r²SCAN + spin-orbit coupling run on Y2NbMnSi2 in P-4m2 finished: anisotropy constant K = 0.20 MJ/m³, MAE = 0.15 meV per magnetic atom, anisotropy field B_a = 1.6 T, κ (magnetic hardness) = 1.55, upper bound on (BH)_max = 21 kJ/m³, spin magnetization μ₀M = 0.32 T
r²SCAN + spin-orbit coupling run on CoFe7 in Pmmm, No. 47 finished: anisotropy constant K = 0.21 MJ/m³, MAE = 0.015 meV per magnetic atom, anisotropy field B_a = 0.21 T, κ (magnetic hardness) = 0.20, upper bound on (BH)_max = 392 kJ/m³, spin magnetization μ₀M = 2.55 T